- HfGeO4 (hafnium germanate) [I4_1/amd, tetragonal]: HSE06+BSE refractive index at 589 nm with excitons 2.052
- AgPbIrH6 [P3m1, trigonal]: HSE06+BSE refractive index at 589 nm with excitons 2.943